Calculated properties

RuCo2NiSi8 (space group Cm) was studied in optB88-vdW, where its volume of the unit cell (24 atoms) equals 327.3 Å³ and its volume per atom equals 13.64 Å³.
Within r2SCAN+rVV10, Na2CaCl4 (space group Imma) is found to have a volume of the unit cell (28 atoms) of 747.9 Å³ and a volume per atom of 26.71 Å³.
Within r2SCAN, Sr2CaSnSe4 (space group P4/mmm) is found to have a volume of the unit cell (Z = 1) of 231.4 Å³.
Re5Fe3 (space group Cmmm) was studied in r2SCAN, where its volume of the unit cell equals 208.3 Å³, its number of atoms in the cell equals 16 and its volume per atom equals 13.02 Å³.